Compound	Space group	Method	Result
GdScH2Br4	#187	r²SCAN+rVV10	effective mass of holes in the a–b plane 2.1 m_e; hole effective mass along [001] 5.8 m_e
C11H11F3O4	#5	r²SCAN+rVV10 shifted to the HSE06 gap	photon energy hν at the 1 per micron onset of direct absorption 4.97 eV; theoretical offset of the absorption onset above the band gap 0.00 eV; photon energy hν at the 10 per micron onset of direct absorption 4.98 eV; α_direct at λ = 589 nm 0.00 per μm; photovoltaic efficiency limit of a 0.5 μm film from direct optical transitions 0.0 %